DFT results

According to r²SCAN, trigonal yttrium oxyfluoride (YOF) has an isochoric heat capacity (50 K) of 7.2 J/(mol K), an isochoric heat capacity (100 K) of 25.8 J/(mol K), an isochoric heat capacity (200 K) of 50.7 J/(mol K), an isochoric heat capacity (298 K) of 61.8 J/(mol K), an isochoric heat capacity (600 K) of 71.1 J/(mol K) and an isochoric heat capacity (1000 K) of 73.5 J/(mol K). According to r2SCAN+U, Co₃F₈Zn (space group C222) has an isochoric heat capacity (50 K) of 46 J/(mol K), an isochoric heat capacity (100 K) of 120 J/(mol K), an isochoric heat capacity (200 K) of 218 J/(mol K), an isochoric heat capacity (298 K) of 257 J/(mol K), an isochoric heat capacity (600 K) of 288 J/(mol K) and an isochoric heat capacity (1000 K) of 295 J/(mol K). At the r²SCAN level, Ce2N2Se (space group P-3m1) shows an isochoric heat capacity (50 K) of 26.0 J/(mol K), an isochoric heat capacity (100 K) of 61.5 J/(mol K), an isochoric heat capacity (200 K) of 95.0 J/(mol K), an isochoric heat capacity (298 K) of 108.5 J/(mol K), an isochoric heat capacity (600 K) of 120.0 J/(mol K) and an isochoric heat capacity (1000 K) of 123.0 J/(mol K). According to r2SCAN+rVV10, Al₃InTe₄ (space group P6₃mc) has an isochoric heat capacity (50 K) of 78.4 J/(mol K), an isochoric heat capacity (100 K) of 128.8 J/(mol K), an isochoric heat capacity (200 K) of 172.0 J/(mol K), an isochoric heat capacity (298 K) of 185.6 J/(mol K), an isochoric heat capacity (600 K) of 196.0 J/(mol K) and an isochoric heat capacity (1000 K) of 198.4 J/(mol K). At the r2SCAN+U level, MnO₆SbZn₂ (space group P1) shows an isochoric heat capacity (50 K) of 27 J/(mol K), an isochoric heat capacity (100 K) of 77 J/(mol K), an isochoric heat capacity (200 K) of 151 J/(mol K), an isochoric heat capacity (298 K) of 191 J/(mol K), an isochoric heat capacity (600 K) of 232 J/(mol K) and an isochoric heat capacity (1000 K) of 243 J/(mol K). According to r2SCAN+U, FeLi₄O₆Sb (space group C2) has an isochoric heat capacity (50 K) of 18 J/(mol K), an isochoric heat capacity (100 K) of 73 J/(mol K), an isochoric heat capacity (200 K) of 175 J/(mol K), an isochoric heat capacity (298 K) of 228 J/(mol K), an isochoric heat capacity (600 K) of 278 J/(mol K) and an isochoric heat capacity (1000 K) of 292 J/(mol K). At the r2SCAN+U level, Ruddlesden-Popper Fe₂O₇Sr₃ shows an isochoric heat capacity (50 K) of 36 J/(mol K), an isochoric heat capacity (100 K) of 113 J/(mol K), an isochoric heat capacity (200 K) of 211 J/(mol K), an isochoric heat capacity (298 K) of 252 J/(mol K), an isochoric heat capacity (600 K) of 286 J/(mol K) and an isochoric heat capacity (1000 K) of 294 J/(mol K). At the r²SCAN level, Al₂FeTi (space group F4̄3m) shows an isochoric heat capacity (50 K) of 12.0 J/(mol K), an isochoric heat capacity (100 K) of 40.8 J/(mol K), an isochoric heat capacity (200 K) of 74.8 J/(mol K), an isochoric heat capacity (298 K) of 86.8 J/(mol K), an isochoric heat capacity (600 K) of 96.4 J/(mol K) and an isochoric heat capacity (1000 K) of 98.4 J/(mol K). At the r²SCAN level, BaLa₂O₄ (space group Fd3̄m) shows an isochoric heat capacity (50 K) of 37.8 J/(mol K), an isochoric heat capacity (100 K) of 85.4 J/(mol K), an isochoric heat capacity (200 K) of 135.8 J/(mol K), an isochoric heat capacity (298 K) of 154.7 J/(mol K), an isochoric heat capacity (600 K) of 169.4 J/(mol K) and an isochoric heat capacity (1000 K) of 172.9 J/(mol K). According to r2SCAN+rVV10, Rb2MnSe2 (space group Ibam) has an isochoric heat capacity (50 K) of 65.0 J/(mol K), an isochoric heat capacity (100 K) of 99.5 J/(mol K), an isochoric heat capacity (200 K) of 117.0 J/(mol K), an isochoric heat capacity (298 K) of 121.0 J/(mol K), an isochoric heat capacity (600 K) of 124.0 J/(mol K) and an isochoric heat capacity (1000 K) of 124.5 J/(mol K). At the r2SCAN+rVV10 level, CeRbS₂ (space group R3̄m) shows an isochoric heat capacity (50 K) of 35.6 J/(mol K), an isochoric heat capacity (100 K) of 68.4 J/(mol K), an isochoric heat capacity (200 K) of 89.6 J/(mol K), an isochoric heat capacity (298 K) of 94.8 J/(mol K), an isochoric heat capacity (600 K) of 98.4 J/(mol K) and an isochoric heat capacity (1000 K) of 99.2 J/(mol K). At the r2SCAN+U level, CoIn2SnO6 (space group R3) shows an isochoric heat capacity (50 K) of 28 J/(mol K), an isochoric heat capacity (100 K) of 80 J/(mol K), an isochoric heat capacity (200 K) of 157 J/(mol K), an isochoric heat capacity (298 K) of 196 J/(mol K), an isochoric heat capacity (600 K) of 233 J/(mol K) and an isochoric heat capacity (1000 K) of 243 J/(mol K). At the r²SCAN level, YAg3Sc2Se6 (space group C2/m) shows an isochoric heat capacity (50 K) of 144 J/(mol K), an isochoric heat capacity (100 K) of 232 J/(mol K), an isochoric heat capacity (200 K) of 278 J/(mol K), an isochoric heat capacity (298 K) of 289 J/(mol K), an isochoric heat capacity (600 K) of 296 J/(mol K) and an isochoric heat capacity (1000 K) of 299 J/(mol K). At the r²SCAN level, tin(IV) fluoride (SnF₄) (space group I4₁/a) shows an isochoric heat capacity (50 K) of 14.0 J/(mol K), an isochoric heat capacity (100 K) of 40.5 J/(mol K), an isochoric heat capacity (200 K) of 81.5 J/(mol K), an isochoric heat capacity (298 K) of 100.5 J/(mol K), an isochoric heat capacity (600 K) of 118.0 J/(mol K) and an isochoric heat capacity (1000 K) of 122.0 J/(mol K). At the r²SCAN level, Eu₅O₁₂Ru₂ (space group C2/m) shows an isochoric heat capacity (50 K) of 63 J/(mol K), an isochoric heat capacity (100 K) of 165 J/(mol K), an isochoric heat capacity (200 K) of 312 J/(mol K), an isochoric heat capacity (298 K) of 382 J/(mol K), an isochoric heat capacity (600 K) of 446 J/(mol K) and an isochoric heat capacity (1000 K) of 464 J/(mol K). According to r2SCAN+U, SrFeP2O7 (space group P21/c) has an isochoric heat capacity (50 K) of 32 J/(mol K), an isochoric heat capacity (100 K) of 82 J/(mol K), an isochoric heat capacity (200 K) of 145 J/(mol K), an isochoric heat capacity (298 K) of 183 J/(mol K), an isochoric heat capacity (600 K) of 238 J/(mol K) and an isochoric heat capacity (1000 K) of 260 J/(mol K). At the r²SCAN level, AlRu₂Y₂ (space group Immm) shows an isochoric heat capacity (50 K) of 44.5 J/(mol K), an isochoric heat capacity (100 K) of 86.0 J/(mol K), an isochoric heat capacity (200 K) of 111.5 J/(mol K), an isochoric heat capacity (298 K) of 118.5 J/(mol K), an isochoric heat capacity (600 K) of 123.0 J/(mol K) and an isochoric heat capacity (1000 K) of 124.0 J/(mol K). At the r²SCAN level, C₂GaTi₄ (space group Cmcm) shows an isochoric heat capacity (50 K) of 13.3 J/(mol K), an isochoric heat capacity (100 K) of 53.9 J/(mol K), an isochoric heat capacity (200 K) of 110.6 J/(mol K), an isochoric heat capacity (298 K) of 137.9 J/(mol K), an isochoric heat capacity (600 K) of 163.8 J/(mol K) and an isochoric heat capacity (1000 K) of 170.8 J/(mol K). According to r2SCAN+rVV10, AuI₄Li (space group P2₁/c) has an isochoric heat capacity (50 K) of 82.2 J/(mol K), an isochoric heat capacity (100 K) of 120.6 J/(mol K), an isochoric heat capacity (200 K) of 141.0 J/(mol K), an isochoric heat capacity (298 K) of 145.8 J/(mol K), an isochoric heat capacity (600 K) of 148.8 J/(mol K) and an isochoric heat capacity (1000 K) of 149.4 J/(mol K). According to r²SCAN, copper(I) tetrafluoroborate (CuBF₄) (space group P2₁/c) has an isochoric heat capacity (50 K) of 34.8 J/(mol K), an isochoric heat capacity (100 K) of 59.4 J/(mol K), an isochoric heat capacity (200 K) of 88.8 J/(mol K), an isochoric heat capacity (298 K) of 106.8 J/(mol K), an isochoric heat capacity (600 K) of 133.2 J/(mol K) and an isochoric heat capacity (1000 K) of 142.8 J/(mol K). At the r2SCAN+rVV10 level, Sb2OSe2 (space group C2/m) shows an isochoric heat capacity (50 K) of 47.0 J/(mol K), an isochoric heat capacity (100 K) of 81.0 J/(mol K), an isochoric heat capacity (200 K) of 105.5 J/(mol K), an isochoric heat capacity (298 K) of 114.0 J/(mol K), an isochoric heat capacity (600 K) of 121.5 J/(mol K) and an isochoric heat capacity (1000 K) of 123.5 J/(mol K). According to r2SCAN+rVV10, P₂Pd₃S₂Se₆ (space group P3̄m1) has an isochoric heat capacity (50 K) of 99 J/(mol K), an isochoric heat capacity (100 K) of 191 J/(mol K), an isochoric heat capacity (200 K) of 266 J/(mol K), an isochoric heat capacity (298 K) of 292 J/(mol K), an isochoric heat capacity (600 K) of 315 J/(mol K) and an isochoric heat capacity (1000 K) of 321 J/(mol K). According to r²SCAN, Sr3GaRhO6 (space group R-3c) has an isochoric heat capacity (50 K) of 38 J/(mol K), an isochoric heat capacity (100 K) of 107 J/(mol K), an isochoric heat capacity (200 K) of 188 J/(mol K), an isochoric heat capacity (298 K) of 226 J/(mol K), an isochoric heat capacity (600 K) of 260 J/(mol K) and an isochoric heat capacity (1000 K) of 268 J/(mol K). At the r²SCAN level, AgO₂Y (space group P6₃/mmc) shows an isochoric heat capacity (50 K) of 23.6 J/(mol K), an isochoric heat capacity (100 K) of 42.8 J/(mol K), an isochoric heat capacity (200 K) of 70.0 J/(mol K), an isochoric heat capacity (298 K) of 82.8 J/(mol K), an isochoric heat capacity (600 K) of 94.8 J/(mol K) and an isochoric heat capacity (1000 K) of 98.0 J/(mol K). At the r2SCAN+rVV10 level, GeSSe₃Zr (space group Cmc2₁) shows an isochoric heat capacity (50 K) of 42.6 J/(mol K), an isochoric heat capacity (100 K) of 91.8 J/(mol K), an isochoric heat capacity (200 K) of 128.4 J/(mol K), an isochoric heat capacity (298 K) of 139.2 J/(mol K), an isochoric heat capacity (600 K) of 147.0 J/(mol K) and an isochoric heat capacity (1000 K) of 148.8 J/(mol K). At the r²SCAN level, indium titanate (In₂TiO₅) (space group Cmcm) shows an isochoric heat capacity (50 K) of 24.0 J/(mol K), an isochoric heat capacity (100 K) of 66.4 J/(mol K), an isochoric heat capacity (200 K) of 124.8 J/(mol K), an isochoric heat capacity (298 K) of 155.2 J/(mol K), an isochoric heat capacity (600 K) of 185.6 J/(mol K) and an isochoric heat capacity (1000 K) of 194.4 J/(mol K). According to r²SCAN, BaBiClO₂ (space group Cmcm) has an isochoric heat capacity (50 K) of 40.5 J/(mol K), an isochoric heat capacity (100 K) of 70.0 J/(mol K), an isochoric heat capacity (200 K) of 98.5 J/(mol K), an isochoric heat capacity (298 K) of 110.5 J/(mol K), an isochoric heat capacity (600 K) of 120.5 J/(mol K) and an isochoric heat capacity (1000 K) of 123.0 J/(mol K). According to r²SCAN, CuAl2-type iron distannide (FeSn2) has an isochoric heat capacity (50 K) of 28.2 J/(mol K), an isochoric heat capacity (100 K) of 55.2 J/(mol K), an isochoric heat capacity (200 K) of 69.0 J/(mol K), an isochoric heat capacity (298 K) of 72.0 J/(mol K), an isochoric heat capacity (600 K) of 74.1 J/(mol K) and an isochoric heat capacity (1000 K) of 74.7 J/(mol K). At the r2SCAN+rVV10 level, AlInSb₂ (space group R3m) shows an isochoric heat capacity (50 K) of 37.6 J/(mol K), an isochoric heat capacity (100 K) of 66.0 J/(mol K), an isochoric heat capacity (200 K) of 87.6 J/(mol K), an isochoric heat capacity (298 K) of 94.0 J/(mol K), an isochoric heat capacity (600 K) of 98.4 J/(mol K) and an isochoric heat capacity (1000 K) of 99.2 J/(mol K). According to r²SCAN, Al₂Cs₂O₇Sb₂ (space group P3̄m1) has an isochoric heat capacity (50 K) of 77 J/(mol K), an isochoric heat capacity (100 K) of 135 J/(mol K), an isochoric heat capacity (200 K) of 205 J/(mol K), an isochoric heat capacity (298 K) of 248 J/(mol K), an isochoric heat capacity (600 K) of 298 J/(mol K) and an isochoric heat capacity (1000 K) of 315 J/(mol K). At the r²SCAN level, AlFO₃Te (space group P2₁/c) shows an isochoric heat capacity (50 K) of 13.2 J/(mol K), an isochoric heat capacity (100 K) of 40.2 J/(mol K), an isochoric heat capacity (200 K) of 84.0 J/(mol K), an isochoric heat capacity (298 K) of 109.2 J/(mol K), an isochoric heat capacity (600 K) of 136.8 J/(mol K) and an isochoric heat capacity (1000 K) of 144.6 J/(mol K). According to r²SCAN, HfAuGa (space group F-43m) has an isochoric heat capacity (50 K) of 26.4 J/(mol K), an isochoric heat capacity (100 K) of 54.0 J/(mol K), an isochoric heat capacity (200 K) of 68.4 J/(mol K), an isochoric heat capacity (298 K) of 72.0 J/(mol K), an isochoric heat capacity (600 K) of 74.1 J/(mol K) and an isochoric heat capacity (1000 K) of 74.7 J/(mol K).